Compound	Space group	Case	Theory	Remark	Result
KPdF6	#166	-	GGA-PBEsol	-	volume 15 Å^3/atom
Si-Y-Ta-O-N glass (cation ratio Si:Y:Ta = 58:29:13, N/(N+O) = 0.12)	-	-	HSE	a learned potential made the glass	calculated bandgap with tail states 4.685 eV
CeAu4Cd2(110)	#139	outermost layer CeAu2, subsurface Au	r²SCAN	-	work function φ 3.7 eV
SrGa2Sb2O7	#155	-	r²SCAN	-	electron Fröhlich coupling constant 5.73; hole polaron coupling constant (Froehlich alpha) 6.72; effective longitudinal optical phonon frequency 30 meV
stannite copper zinc silicon selenide	-	300 K	r²SCAN	-	phonon frequency at 50% of cumulative κ_lat (grain size 100 nm) 48 cm^-1; phonon frequency at 90% of cumulative κ_lat (grain size 100 nm) 97 cm^-1
K2SrCdBi2	Pmc21	-	r2SCAN+rVV10	-	average Bader charge of K 0.72 e; average Bader charge of Sr 1.39 e; average Bader charge of Cd 0.05 e; average Bader charge of Bi -1.44 e
GaAl3N3Sb	#8	-	GGA-PBEsol	-	lowest zone-center optical phonon frequency (negative if imaginary) 70.42 cm^-1
NiPd5Te	#123	-	r²SCAN	-	energy above the hull (EAH) 51 meV atom⁻¹; energy of cohesion 4.05 eV per atom; D_calc 10.36 g/cm3; formation energy E_f calculated with spin–orbit coupling (SOC) -0.121 eV per atom
Sr4AsBr5	C2/m	-	r2SCAN + SOC	-	r2SCAN band gap with spin-orbit coupling 2.18 eV
Cs2TlInCl6	#225	-	r2SCAN+rVV10	-	energy above the hull (EAH) 18 meV atom⁻¹; energy of cohesion 3.27 eV per atom; D_calc 4.00 g/cm3; formation energy E_f calculated with spin–orbit coupling (SOC) -1.805 eV per atom
RbCu3S2	#12	-	r2SCAN + SOC	The undoped crystal's own electrons and holes change the coefficient by 10 μV/K or more up to 10¹⁹ per cm³ at 900 K, and the second set's often at heavier doping and lower temperature too. Those values hang on the gap, and on giving electrons and holes the same relaxation time. r2SCAN usually makes a gap too narrow. HSE06 gives these bands a gap of 1.54 eV	intrinsic electrical conductivity in the most conductive direction divided by the relaxation time at 600 K 0.0049 ×10¹⁸ per Ω m s; intrinsic electrical conductivity in the most conductive direction divided by the relaxation time at 900 K 0.098 ×10¹⁸ per Ω m s; undoped electrical conductivity over relaxation time along the second principal axis at 600 K 0.0031 ×10¹⁸ per Ω m s; undoped electrical conductivity over relaxation time along the second principal axis at 900 K 0.066 ×10¹⁸ per Ω m s; undoped electrical conductivity normalised by relaxation time τ (third principal axis, 600 K) 0.0026 ×10¹⁸ per Ω m s; undoped electrical conductivity normalised by relaxation time τ (third principal axis, 900 K) 0.058 ×10¹⁸ per Ω m s
ZnAlPS	#31	-	HSE	-	magnetic moment per atom 0.0 μB per atom
Sr4Ca3Au2	#12	-	r²SCAN	-	elastic constant C46 -1.0 GPa
Cs2Cu2HfSe4	#21	-	r2SCAN+rVV10	-	Cu–Se nearest-neighbor distance 2.49 Å; Hf–Se nearest-neighbor distance 2.50 Å; Cs–Se nearest-neighbor distance 3.66 Å
LaSnO	P4/nmm	(001) surface, ending in Sn over Sn and, on the other side, ending in La over 2 O	r²SCAN	-	surface energy averaged over both terminations 1.11 J m⁻²; half the trace of the mean surface stress tensor (tensile positive) -0.4 N/m
cubic BaZrO3(110)/orthorhombic GeS(001) heterointerface	-	-	r2SCAN+rVV10 with HSE06 band edges	-	valence band lineup (film measured from the substrate) -2.80 eV; conduction band lineup (film measured from the substrate) 0.19 eV